DFT results

Within r2SCAN meta-GGA, FeCoGa2 (C2/m, #12) (remark: doubtful) is found to have a cell volume (8 atoms) of 97.03 Å³.

In (Pa-3, #205) was studied in GGA-PBEsol, where its cell volume (8 atoms) equals 209.6 Å³.

Sr4MnSn3O12 (Im-3m) was studied in r2SCAN+U, where its cell volume (Z = 2) equals 511.2 Å³ and its volume per atom equals 12.78 Å³.

Within r2SCAN+U, FeTi2O2(PO4)2 (P21/c) is found to have a cell volume (Z = 2) of 350.1 Å³ and a volume per atom of 11.67 Å³.

Within PBE+U, LiSrMnF6 (Cc, #9) is found to have a cell volume of 510.5 Å³ and a number of atoms in the cell of 36.

C15 ZrMo2 (Fd-3m) was studied in r2SCAN meta-GGA, where its cell volume equals 438.5 Å³ and its number of atoms in the cell equals 24.

kesterite Cu2ZnSnSe4 was studied in PET-MAD-S 1.6 (machine-learned potential), where its cell volume equals 371.1 Å³ and its number of formula units Z equals 2.

Within MACE-MPA-0 (machine-learned potential), PdHgCu3 (C2/c, #15) is found to have a cell volume of 290.4 Å³ and a number of formula units Z of 4.

Y3Pd2Mg (P4/mmm, #123) was studied in HISS, where its cell volume (Z = 1) equals 142.9 Å³.

CsAgH3 (I4/mmm) was studied in GGA-PBEsol, where its cell volume (20 atoms) equals 343.1 Å³.

HfO2 (P4/nbm, #125) was studied in HSE06 hybrid DFT, where its cell volume (12 atoms) equals 131.3 Å³ and its volume per atom equals 10.94 Å³.

Within PBE+D3(BJ), brucite MgH2O2 is found to have a cell volume of 39.47 Å³ and a number of formula units Z of 1.

Rh2B3 (P63/mmc, #194) was studied in GGA-PBEsol, where its cell volume (Z = 2) equals 95.97 Å³.

Within HSE06 hybrid DFT, AuInSTe (Cm) is found to have a cell volume (8 atoms) of 237.1 Å³.

Mo2Ga4Al3 (C2/m, #12) was studied in r2SCAN meta-GGA, where its cell volume (Z = 2) equals 268.6 Å³.

Within r2SCAN meta-GGA, Rb3NiO2 (P42/mnm, #136) is found to have a cell volume (Z = 2) of 287.8 Å³.